Q: What does BLYP+D3(BJ) give for tetragonal SiO2 [I41/amd]?
A: The cell volume is 105.6 Å³, the number of atoms in the cell is 12 and the volume per atom is 8.801 Å³.

Task: estimate the HSE result for Mg3BePo4 [P-43m].
Answer: cell volume (8 atoms) 268.3 Å³ and volume per atom 33.54 Å³